Compound & Space group & Functional & Result \\
\hline
trigonal tricadmium diphosphide & P-3m1, No. 164 & DFT-PBEsol & volume of the conventional unit cell (5 atoms) 104.0 Å³ \\
cubic RuPt$_3$ & Pm-3m, No. 221 & PET-OMat-S (machine-learned potential) & volume of the conventional unit cell (Z = 1) 60.64 Å³ \\
CaZr(BO3)2 & R-3 & r²SCAN+rVV10 & volume of the conventional unit cell (hexagonal axes) 336.9 Å³; number of atoms in the cell 30 \\
orthorhombic HfSnS$_4$ & Imma, No. 74 & MACE-MPA-0 (machine-learned potential) & volume of the conventional unit cell 574.5 Å³; number of formula units Z 4 \\
hexagonal Ti$_6$CuGa$_2$ & P-62m, No. 189 & r²SCAN+SOC & volume of the conventional unit cell 144.6 Å³; number of formula units Z 1 \\
tetragonal Ta$_3$Se$_2$ & I4/mmm, No. 139 & vdW-DF3-opt2 & volume of the conventional unit cell (Z = 2) 193.0 Å³; volume per atom 19.30 Å³ \\
GaPb & R-3m & DFT-PBE & volume of the conventional unit cell (hexagonal axes, 6 atoms) 159.1 Å³ \\
monoclinic Rh$_3$Sb$_2$Te$_2$ & P2$_1$/c, No. 14 & DFT-r2SCAN & volume of the conventional unit cell 303.7 Å³; number of formula units Z 2; volume per atom 21.69 Å³ \\
Li2In2SiS6 & Cc & DFT-r2SCAN & volume of the conventional unit cell (Z = 4) 983.0 Å³ \\
monoclinic Ga$_2$SSe$_2$ & Cc, No. 9 & DFT-PBEsol & volume of the conventional unit cell (Z = 4) 470.9 Å³; volume per atom 23.55 Å³ \\
cubic LaPt$_3$S$_4$ & Pm-3n, No. 223 & DFT-r2SCAN & volume of the conventional unit cell (Z = 2) 305.1 Å³; volume per atom 19.07 Å³ \\
Ta2Co5NiAl4 & I4/mmm & r²SCAN+rVV10 & volume of the conventional unit cell (Z = 2) 290.1 Å³; volume per atom 12.09 Å³ \\
cubic TiFe & Pm-3m, No. 221 & revPBE+D3 & volume of the conventional unit cell (Z = 1) 24.50 Å³ \\
rhombohedral In$_4$Al$_3$P$_7$ & R3m, No. 160 & SOGGA11 & volume of the conventional unit cell (hexagonal axes, Z = 3) 992.1 Å³; volume per atom 23.62 Å³ \\
trigonal sodium tetrahydroaluminate & P3$_1$21, No. 152 & DFT-PBE & volume of the conventional unit cell 327.8 Å³; number of atoms in the cell 18 \\
orthorhombic CsTbCdSe$_3$ & Cmcm, No. 63 & DFT-PBE & volume of the conventional unit cell (24 atoms) 793.0 Å³ \\
trigonal CaAgZnAs$_2$ & P3m1, No. 156 & DFT-r2SCAN & volume of the conventional unit cell 108.1 Å³; number of atoms in the cell 5; volume per atom 21.63 Å³ \\
trigonal ZnReCl$_6$ & P-31c, No. 163 & r²SCAN+rVV10 & volume of the conventional unit cell (16 atoms) 372.0 Å³ \\
tetragonal Sr$_2$PbSnO & P4/mmm, No. 123 & DFT-PBEsol & volume of the conventional unit cell (Z = 1) 128.6 Å³ \\
monoclinic C$_4$H$_6$O$_2$ & P2$_1$/c, No. 14 & HSE06+D3 & volume of the conventional unit cell (96 atoms) 830.4 Å³; volume per atom 8.650 Å³ \\
orthorhombic Pr$_2$Ni$_2$Hg & Cmmm, No. 65 & DFT-r2SCAN & volume of the conventional unit cell (10 atoms) 220.9 Å³ \\
tetragonal iridium & I4/mmm, No. 139 & rev-vdW-DF2 & volume of the conventional unit cell (2 atoms) 29.53 Å³ \\
orthorhombic SnSi$_2$Ge$_3$ & Imm2, No. 44 & DFT-PBE & volume of the conventional unit cell 292.2 Å³; number of atoms in the cell 12 \\
Na4Cr2O8·3H2O & Fdd2 & DFT-r2SCAN & volume of the conventional unit cell (184 atoms) 2018 Å³ \\